Simulation summary

- Li3FeCr2O6 (space group C2/m): r2SCAN meta-GGA total magnetic moment 0.00 μB/formula unit
- TmCa$_2$SbO$_6$ (space group P2$_1$/c): HSE06 hybrid DFT (remark: 4f moments left out) total spin moment per formula unit 0.00 μB